DFT-PBEsol run on ErBi (Fm-3m) finished: energy to promote an f electron to empty band states (Hubbard-I limit) = 6.0 eV
DFT-PBEsol run on GdPt2Cd5 (Immm) finished: energy to promote an f electron to empty band states (Hubbard-I limit) = 8.2 eV
DFT-PBEsol run on YbAl2O4Cl (P4/mmm) finished: energy to promote an f electron to empty band states (Hubbard-I limit) = 6.1 eV
DFT-PBEsol run on YbCO (C2/m) finished: energy to promote an f electron to empty band states (Hubbard-I limit) = 6.9 eV